Simulation summary

Calculations on Cd2Pd3MnTi2 [Fmmm] with PBEsol+DMFT yield a Sommerfeld coefficient γ of 32.056 mJ/(mol K²).
Calculations on VWTa2Te8 [P3m1] (ε_biax = +1.6% in the (0001) plane) with PBEsol+DMFT yield a Sommerfeld coefficient γ of 40.31 mJ/(mol K²).
With PBEsol+DMFT, we obtain for Co3Ag3Mo2 [Amm2] (uniaxial strain ε = -3% along [010]) a Sommerfeld coefficient γ of 24.840 mJ/(mol K²).
Calculations on the ordered FeGe0.5Si0.5(1 1 0) surface [P4/mmm] (t_film = 3.9 Å) with PBEsol+DMFT yield a Sommerfeld coefficient γ of 29.30 mJ/(mol K²).
Calculations on Ni6Ta7 [R-3m] with PBEsol+DMFT yield a Sommerfeld coefficient γ of 34.09 mJ/(mol K²).
Calculations on Al2Co5 [R-3m] with PBEsol+DMFT yield a Sommerfeld coefficient γ of 153.02 mJ/(mol K²).
Calculations on ordered Ti0.8Zr0.2Fe [P4/mmm] (pressure: 6 GPa) with PBEsol+DMFT yield a Sommerfeld coefficient γ of 2.408 mJ/(mol K²).
Calculations on W7Nb [P4/mmm] with PBEsol+DMFT yield a Sommerfeld coefficient γ of 7.240 mJ/(mol K²).
With PBEsol+DMFT, we obtain for TaZrCrRu [P4mm] (on the lattice of TaNbCrRu) a Sommerfeld coefficient γ of 11.864 mJ/(mol K²).
Calculations on MoTiGe2Si2 [F222] with PBEsol+DMFT yield a Sommerfeld coefficient γ of 5.736 mJ/(mol K²).
With PBEsol+DMFT, we obtain for 1T-vanadium(IV) selenide (VSe2) (ε_biax = -0.8% in the (0001) plane) a Sommerfeld coefficient γ of 10.941 mJ/(mol K²).
Calculations on Bi3TiBa [P63/mmc] with PBEsol+DMFT yield a Sommerfeld coefficient γ of 8.545 mJ/(mol K²).
Calculations on the FeAs4(0 0 1) surface [C2/m] (t_film = 9.3 Å) with PBEsol+DMFT yield a Sommerfeld coefficient γ of 7.640 mJ/(mol K²).
Calculations on rock-salt molybdenum mononitride (MoN) with PBEsol+DMFT yield a Sommerfeld coefficient γ of 5.302 mJ/(mol K²).
With PBEsol+DMFT, we obtain for Ni3FeS4 [P-43m] (ε_biax = +2% in the (001) plane) a Sommerfeld coefficient γ of 28.608 mJ/(mol K²).
With PBEsol+DMFT, we obtain for Sr2Ca2Ru4SiGe3 [I4mm] a Sommerfeld coefficient γ of 10.38 mJ/(mol K²).